Task: estimate the AM05 result for trigonal InNaS2 (P3m1, trigonal).
Answer: unit cell volume 94.32 Å³ and number of atoms in the cell 4

Task: estimate the vdW-DF-C09 result for rhombohedral Pb4S5Sn (R-3m, rhombohedral).
Answer: volume of the conventional unit cell (hexagonal axes) 777.6 Å³ and number of formula units Z 3

Task: estimate the r²SCAN+rVV10 result for hexagonal beryllium imide (P6/m, hexagonal).
Answer: cell volume (Z = 12) 248.8 Å³

Task: estimate the r2SCAN result for monoclinic Bi3ClO4 (C2/c, monoclinic).
Answer: cell volume 610.9 Å³, number of atoms in the cell 32 and volume per atom 19.09 Å³

Q: What does vdW-DF2 give for skutterudite rhodium triantimonide?
A: The unit cell volume (32 atoms) is 915.5 Å³ and the volume per atom is 28.61 Å³.

Task: estimate the PBEsol result for Co2(AsO4)Cl (P21/m).
Answer: volume of the unit cell (Z = 2) 214.9 Å³ and volume per atom 13.43 Å³

Q: What does r2SCAN give for AuCoSn2 (P3m1)?
A: The cell volume V is 233.3 Å³ and the number of formula units Z is 3.

Task: estimate the HSEsol result for Mg2HgZn3Se6 (P3m1).
Answer: volume of the unit cell (12 atoms) 293.5 Å³ and volume per atom 24.46 Å³

Task: estimate the PBE result for PbSnTe2 (R-3m).
Answer: unit cell volume (hexagonal axes) 408.4 Å³ and number of formula units Z 3

Q: What does PET-OMAD-S (machine-learned potential) give for cubic AlNb6P (Pm-3, cubic)?
A: The unit cell volume is 130.6 Å³ and the number of atoms in the cell is 8.

Q: What does PBEsol give for orthorhombic Hf5O2Zn2Zr (Amm2, orthorhombic)?
A: The cell volume V is 319.5 Å³ and the number of formula units Z is 2.

Task: estimate the SevenNet-l3i5 (machine-learned potential) result for orthorhombic As2In3P (Imm2, orthorhombic).
Answer: unit cell volume (12 atoms) 343.1 Å³

Task: estimate the r²SCAN+rVV10 result for monoclinic Cl2InO2Tl (P2/c, monoclinic).
Answer: unit-cell volume 240.7 Å³, number of atoms in the cell 12 and volume per atom 20.06 Å³

Task: estimate the PBEsol result for orthorhombic O6ReW (Cmmm, orthorhombic).
Answer: conventional cell volume (Z = 6) 714.1 Å³ and volume per atom 14.88 Å³

Task: estimate the LDA result for WTi5C3N3 (P4mm).
Answer: unit cell volume 113.9 Å³ and number of formula units Z 1

Q: What does MACE-MPA-0 (machine-learned potential) give for orthorhombic LaNi4Zn (Cmmm, orthorhombic)?
A: The cell volume V is 178.9 Å³ and the number of formula units Z is 2.